First-principles data

compound; space group; method; remark; result
FePdPt2; Pmmm, orthorhombic; LDA (VWN); -; total spin moment 0.00 μB/formula unit
Cs3CuI2F3; P-1; DFT-r2SCAN; the magnetic order is undecided; magnetic moment 1.00 μB per formula unit
Mg4PdAu3; Im-3m; DFT-r2SCAN; -; magnetic moment 0.00 μB per formula unit
Co3MnF12; C2/c; r2SCAN+U; -; total spin moment 0.00 μB per formula unit
YMnW2O8; P1, triclinic; r2SCAN+U; -; net magnetic moment 0.00 μB/formula unit
FePd5; Cm, monoclinic; DFT-PBEsol; another spin order may be lower; total spin moment 4.80 μB/formula unit
LiBiGe3Te5; R3m, rhombohedral; DFT-r2SCAN; -; magnetic moment 0.00 μB per formula unit
VFe; Pm-3m; DFT-PBE; -; net magnetic moment 0.79 μB/formula unit
CuCo7; P4/mmm; WC; another spin order may be lower; M_tot per f.u. 11.40 μ_B
CdFeTeO6; P312, trigonal; r2SCAN+U; -; magnetic moment per formula unit 0.00 μB
HgMoO4; C2/c, monoclinic; DFT-r2SCAN; -; magnetic moment 0.00 μB/formula unit
RbPbNb3MoO12; R3m; DFT-r2SCAN; -; net moment 0.00 μB/formula unit
YFeGa3; Pm-3m; DFT-r2SCAN; -; magnetic moment 0.00 μB/formula unit
MoNi2B; Pnma, orthorhombic; DFT-r2SCAN; the magnetic order is undecided; magnetic moment 0.35 μB per formula unit
LiAgAu2; P4/mmm, tetragonal; DFT-r2SCAN; -; total magnetic moment 0.00 μB per formula unit
TiBiAl2O6; P4/mmm, tetragonal; DFT-PBE; another spin order may be lower; M_tot per f.u. 1.0 μ_B
Rb2TlBO3; P213, cubic; DFT-r2SCAN; -; net moment 0.00 μB/formula unit
Ba3GaN3; C2/m, monoclinic; DFT-r2SCAN; -; total spin moment 0.00 μB per formula unit
CsPbSb; C2/m, monoclinic; r2SCAN+rVV10; -; total spin moment 0.00 μB/formula unit
AgSbSe2; R-3m, rhombohedral; r2SCAN+rVV10; -; magnetic moment 0.00 μB per formula unit
BaCuGa; C2/m, monoclinic; DFT-r2SCAN; -; magnetic moment 0.00 μB/formula unit
Heusler Ni2MnIn; -; WC; -; M_tot per f.u. 4.14 μ_B
Ba2ZnSe3; Cmc21, orthorhombic; r2SCAN+rVV10; -; total spin moment 0.00 μB/formula unit
WReS4; P-6m2, hexagonal; SCAN; another spin order may be lower; magnetic moment 0.83 μB/formula unit
LaSbTe; I4/mmm, tetragonal; r2SCAN+rVV10; -; M_tot per f.u. 0.00 μ_B
cubic Laves phase GdNi2; -; BEEF-vdW; the magnetic order is undecided; magnetic moment 0.00 μB per formula unit
NH4Cl3; Pnma, orthorhombic; optB86b-vdW; -; M_tot per f.u. 0.00 μ_B
CaNiMnO(PO4)2; Pnma, orthorhombic; r2SCAN+U; -; total spin moment per formula unit 1.00 μB
Tl2ZnS4; P21/m; r2SCAN+rVV10; -; total magnetic moment 0.00 μB/formula unit
GaSeCl; P21/m, monoclinic; r2SCAN+D4; -; net magnetic moment 0.00 μB per formula unit
Ag7Ga; P4/mmm, tetragonal; DFT-r2SCAN; -; magnetic moment per formula unit 0.00 μB
Ti2TaVN6; R3; DFT-r2SCAN; -; total magnetic moment per formula unit 0.00 μB